Simulation summary

GaAlP2 [I-42d] by r²SCAN + SOC -> undoped electrical conductivity over relaxation time along the a axis at 900 K 0.00010 ×10¹⁸ per Ω m s, intrinsic c-axis conductivity normalised by the relaxation time τ at 900 K 0.00010 ×10¹⁸ per Ω m s
half-Heusler TiPdSn by HSE06 + SOC -> undoped conductivity σ divided by scattering time τ at 600 K 0.014 ×10¹⁸ per Ω m s, undoped conductivity σ divided by scattering time τ at 900 K 0.26 ×10¹⁸ per Ω m s
Ge$_2$SiS$_6$ [Ibam, orthorhombic] by r²SCAN + SOC -> undoped conductivity σ divided by scattering time τ at 900 K 4.1e-05 ×10¹⁸ per Ω m s
Ag$_2$BeGeSe$_4$ [I$\bar{4}$, tetragonal] by r²SCAN + SOC (remark: The undoped crystal's own electrons and holes change the coefficient by 10 μV/K or more up to 10¹⁸ per cm³ at 900 K, and the second set's often at heavier doping and lower temperature too. Those values hang on the gap, and on giving electrons and holes the same relaxation time. r2SCAN usually makes a gap too narrow. HSE06 gives these bands a gap of 1.63 eV) -> undoped electrical conductivity over relaxation time along the a axis at 600 K 0.00011 ×10¹⁸ per Ω m s, undoped electrical conductivity over relaxation time along the a axis at 900 K 0.0081 ×10¹⁸ per Ω m s, intrinsic c-axis conductivity normalised by the relaxation time τ at 600 K 0.00012 ×10¹⁸ per Ω m s, intrinsic c-axis conductivity normalised by the relaxation time τ at 900 K 0.0078 ×10¹⁸ per Ω m s
Sc$_2$SnTe$_4$ [C2/m, monoclinic] by HSE06 + SOC -> undoped conductivity σ divided by scattering time τ at room temperature 0.0085 ×10¹⁸ per Ω m s, undoped conductivity σ divided by scattering time τ at 600 K 0.33 ×10¹⁸ per Ω m s, undoped conductivity σ divided by scattering time τ at 900 K 1.5 ×10¹⁸ per Ω m s
Bi3In5S12 [C2/m] by HSE06 + SOC -> undoped conductivity σ divided by scattering time τ at 900 K 4.9e-05 ×10¹⁸ per Ω m s
AgScSnS$_4$ [Imma, orthorhombic] by r²SCAN + SOC (remark: The undoped crystal's own electrons and holes change the coefficient by 10 μV/K or more up to 10¹⁹ per cm³ at 600 K and up to 10²⁰ at 900 K, and the second set's often at heavier doping and lower temperature too. Those values, of which some even have their sign reversed, hang on the gap, and on giving electrons and holes the same relaxation time. r2SCAN usually makes a gap too narrow. HSE06 gives these bands a gap of 0.92 eV) -> undoped conductivity σ divided by scattering time τ at room temperature 0.0015 ×10¹⁸ per Ω m s, undoped conductivity σ divided by scattering time τ at 600 K 0.14 ×10¹⁸ per Ω m s, undoped conductivity σ divided by scattering time τ at 900 K 0.81 ×10¹⁸ per Ω m s
ZnSiAsP [Cc, monoclinic] by HSE06 + SOC -> undoped conductivity σ divided by scattering time τ at 900 K 9.8e-05 ×10¹⁸ per Ω m s
ZrGeSe3S [Cmc21] by r²SCAN + SOC (remark: The undoped crystal's own electrons and holes change the coefficient by 10 μV/K or more up to 10¹⁸ per cm³ at 900 K, and the second set's often at heavier doping and lower temperature too. Those values hang on the gap, and on giving electrons and holes the same relaxation time. r2SCAN usually makes a gap too narrow. HSE06 gives these bands a gap of 1.24 eV) -> undoped conductivity σ divided by scattering time τ at 600 K 0.0011 ×10¹⁸ per Ω m s, undoped conductivity σ divided by scattering time τ at 900 K 0.035 ×10¹⁸ per Ω m s
Cd3TeO6 [R-3] by r²SCAN + SOC (remark: The undoped crystal's own electrons and holes change the coefficient by 10 μV/K or more up to 10¹⁸ per cm³ at 900 K, and the second set's often at heavier doping and lower temperature too. Those values hang on the gap, and on giving electrons and holes the same relaxation time. r2SCAN usually makes a gap too narrow. HSE06 gives these bands a gap of 2.44 eV) -> undoped conductivity σ divided by scattering time τ at 900 K 0.0036 ×10¹⁸ per Ω m s
3R-Lu$_2$CCl$_2$ by HSE06 + SOC -> undoped conductivity σ divided by scattering time τ at 900 K 0.00094 ×10¹⁸ per Ω m s
BaCa$_2$Sb$_2$ [P$\bar{3}$m1, trigonal] by r²SCAN + SOC (remark: The undoped crystal's own electrons and holes change the coefficient by 10 μV/K or more up to 10¹⁸ per cm³ at 900 K, and the second set's often at heavier doping and lower temperature too. Those values hang on the gap, and on giving electrons and holes the same relaxation time. r2SCAN usually makes a gap too narrow. HSE06 gives these bands a gap of 1.62 eV) -> undoped electrical conductivity over relaxation time along the a axis at 900 K 0.0021 ×10¹⁸ per Ω m s, intrinsic c-axis conductivity normalised by the relaxation time τ at 900 K 0.0014 ×10¹⁸ per Ω m s
niobium tetratelluride [P4/mcc, tetragonal] by HSE06 + SOC -> undoped conductivity σ divided by scattering time τ at room temperature 120 ×10¹⁸ per Ω m s, undoped conductivity σ divided by scattering time τ at 600 K 120 ×10¹⁸ per Ω m s, undoped conductivity σ divided by scattering time τ at 900 K 120 ×10¹⁸ per Ω m s
cuprous sulfate [Fddd, orthorhombic] by r²SCAN + SOC -> undoped electrical conductivity over relaxation time along the a axis at 900 K 0.00062 ×10¹⁸ per Ω m s, intrinsic electrical conductivity in the b direction divided by the relaxation time at 900 K 0.0011 ×10¹⁸ per Ω m s, intrinsic c-axis conductivity normalised by the relaxation time τ at 900 K 0.00052 ×10¹⁸ per Ω m s
Ag$_4$ZrSe$_4$ [I$\bar{4}$2m, tetragonal] by r²SCAN + SOC -> undoped electrical conductivity over relaxation time along the a axis at 900 K 0.0022 ×10¹⁸ per Ω m s, intrinsic c-axis conductivity normalised by the relaxation time τ at 900 K 0.0015 ×10¹⁸ per Ω m s
TaMnCoAl [F$\bar{4}$3m, cubic] by HSE06 + SOC -> undoped conductivity σ divided by scattering time τ at 900 K 0.0050 ×10¹⁸ per Ω m s
BaSr$_3$Ge$_2$ [Pmc2$_1$, orthorhombic] by HSE06 + SOC -> intrinsic c-axis conductivity normalised by the relaxation time τ at room temperature 2e-05 ×10¹⁸ per Ω m s, intrinsic c-axis conductivity normalised by the relaxation time τ at 600 K 0.011 ×10¹⁸ per Ω m s, intrinsic c-axis conductivity normalised by the relaxation time τ at 900 K 0.13 ×10¹⁸ per Ω m s
RhSbAs [P2$_1$/c, monoclinic] by HSE06 + SOC -> σ$_3$/τ (undoped, 300 K) 1.6e-05 ×10¹⁸ per Ω m s, σ$_3$/τ (undoped, 600 K) 0.019 ×10¹⁸ per Ω m s, σ$_3$/τ (undoped, 900 K) 0.32 ×10¹⁸ per Ω m s
Nb2Rh2GaSb [I-42d] by HSE06 + SOC -> undoped conductivity σ divided by scattering time τ at 600 K 0.00096 ×10¹⁸ per Ω m s, undoped conductivity σ divided by scattering time τ at 900 K 0.035 ×10¹⁸ per Ω m s
In$_2$TeSe$_4$ [I4/m, tetragonal] by r²SCAN + SOC -> undoped electrical conductivity over relaxation time along the a axis at 900 K 0.0011 ×10¹⁸ per Ω m s, intrinsic c-axis conductivity normalised by the relaxation time τ at 900 K 0.0011 ×10¹⁸ per Ω m s
HgCdSeS [R3m] by HSE06 + SOC -> undoped electrical conductivity over relaxation time along the a axis at room temperature 1.2e-05 ×10¹⁸ per Ω m s, undoped electrical conductivity over relaxation time along the a axis at 600 K 0.011 ×10¹⁸ per Ω m s, undoped electrical conductivity over relaxation time along the a axis at 900 K 0.14 ×10¹⁸ per Ω m s, intrinsic c-axis conductivity normalised by the relaxation time τ at room temperature 7.6e-06 ×10¹⁸ per Ω m s, intrinsic c-axis conductivity normalised by the relaxation time τ at 600 K 0.0075 ×10¹⁸ per Ω m s, intrinsic c-axis conductivity normalised by the relaxation time τ at 900 K 0.097 ×10¹⁸ per Ω m s
AgAlO2 [Pna21] by r²SCAN + SOC (remark: The undoped crystal's own electrons and holes change the coefficient by 10 μV/K or more up to 10¹⁸ per cm³ at 900 K, and the second set's often at heavier doping and lower temperature too. Those values hang on the gap, and on giving electrons and holes the same relaxation time. r2SCAN usually makes a gap too narrow. HSE06 gives these bands a gap of 2.35 eV) -> undoped conductivity σ divided by scattering time τ at 900 K 0.0078 ×10¹⁸ per Ω m s
CuInMo2O8 [C2/c] by r²SCAN + SOC (remark: The undoped crystal's own electrons and holes change the coefficient by 10 μV/K or more up to 10¹⁹ per cm³ at 600 K and up to 10²⁰ at 900 K, and the second set's often at heavier doping and lower temperature too. Those values, of which some even have their sign reversed, hang on the gap, and on giving electrons and holes the same relaxation time. r2SCAN usually makes a gap too narrow. HSE06 gives these bands a gap of 1.18 eV) -> conductivity-to-relaxation-time ratio (undoped, most conductive direction, 300 K) 0.00032 ×10¹⁸ per Ω m s, conductivity-to-relaxation-time ratio (undoped, most conductive direction, 600 K) 0.11 ×10¹⁸ per Ω m s, conductivity-to-relaxation-time ratio (undoped, most conductive direction, 900 K) 0.90 ×10¹⁸ per Ω m s, second-largest eigenvalue of the σ/τ tensor at zero doping and 300 K 0.00020 ×10¹⁸ per Ω m s, second-largest eigenvalue of the σ/τ tensor at zero doping and 600 K 0.071 ×10¹⁸ per Ω m s, second-largest eigenvalue of the σ/τ tensor at zero doping and 900 K 0.54 ×10¹⁸ per Ω m s